cubic BaZrO3 (space group Pm-3m) by PBEsol -> cell volume 73.18 Å³, number of formula units Z 1
BeGeN2 (space group Pna21) by r²SCAN -> cell volume (Z = 4) 147.0 Å³, volume per atom 9.186 Å³
HfZrAu2Ga2 (space group P-6m2) by r²SCAN -> cell volume 110.1 Å³, number of atoms in the cell 6
Ag3VO4 (space group C2/c) by PBE -> cell volume (32 atoms) 491.2 Å³, volume per atom 15.35 Å³
InBiS (space group C2/m) by r²SCAN+D3(BJ) -> cell volume 361.6 Å³, number of formula units Z 4
Y3Se2 (space group R-3m) by r²SCAN -> cell volume (hexagonal axes, 15 atoms) 400.0 Å³, volume per atom 26.67 Å³
In2AlGaO6 (space group R3) by PBE -> cell volume (hexagonal axes) 337.9 Å³, number of formula units Z 3
CaLuRh2 (space group Cmmm) by PET-OMAD-S (machine-learned potential) -> cell volume (Z = 2) 149.5 Å³, volume per atom 18.68 Å³
PtNi3Si4 (space group P4/mmm) by PET-OMat-S (machine-learned potential) -> cell volume (8 atoms) 96.78 Å³
strontium bromide (space group R-3m) by r²SCAN+rVV10 -> cell volume (hexagonal axes, 18 atoms) 653.0 Å³
In6AlAs4Sb3 (space group R3m) by PET-OMat-S (machine-learned potential) -> cell volume (hexagonal axes) 1330 Å³, number of formula units Z 3, volume per atom 31.66 Å³
PbCdS2 (space group P-6m2) by rev-vdW-DF2 -> cell volume (8 atoms) 251.7 Å³
orthorhombic perovskite rubidium niobate by PBE -> cell volume 145.9 Å³, number of formula units Z 2
Cu2CdPbO4 (space group P4mm) by rev-vdW-DF2 -> cell volume 117.2 Å³, number of atoms in the cell 8, volume per atom 14.65 Å³
Sr3Ni2O5 (space group Immm) by PET-OMat-S (machine-learned potential) -> cell volume (Z = 2) 284.5 Å³
ScAlSi2 (space group P-3m1) by HSE06 -> cell volume 141.8 Å³, number of formula units Z 2